First-principles data

At the r²SCAN level, Zr2CN (space group Fd-3m) shows a magnetic moment per formula unit of 0.00 μB.